Simulation summary

Q: What does DFT (r2SCAN) give for Sc4PdZn3 [P4/mmm]?
A: The bulk modulus is 90 GPa.